DFT results

compound  space group  functional  ratio of the highest to the lowest resistivity by direction
YbPtP  P-6m2  the Boltzmann equation for a metal (on r2SCAN's electron-phonon coupling, with PBEsol's spin-orbit correction)  4.28